Simulation summary

Q: What does RPBE give for Cs2TaCl6 in Fm-3m?
A: The volume of the conventional unit cell is 1314 Å³ and the number of formula units Z is 4.

Task: estimate the mBEEF result for PdPtNiSi3 in Pmm2.
Answer: cell volume 84.44 Å³, number of formula units Z 1 and volume per atom 14.07 Å³